Calculated properties

formula & space group & case & functional & lowest optical phonon at the zone centre (negative if imaginary) [cm⁻¹] \\
\hline
ordered PtS0.25Se1.75 & P3m1 & - & r2SCAN+D3(BJ) & 22.22 \\
Ca2MgN2 & C2/m & biaxially strained by -0.5% in the (001) plane & PBEsol & 147.7 \\